Computed values

r²SCAN gives rhombohedral Al2ZrB6 in R-3m, No. 166 a volume of the conventional unit cell (hexagonal axes, Z = 3) of 250.8 Å³. r²SCAN predicts that tetragonal TaScSr2O6 in P4/mmm, No. 123 has a volume of the conventional unit cell of 133.0 Å³ and a number of atoms in the cell of 10.